Simulation summary

Hf2ZrScNb4 (Cmm2), 1 + 1 superlattice / r²SCAN / Sc–neighbour distance averaged over the 14 closest atoms: 3.271 Å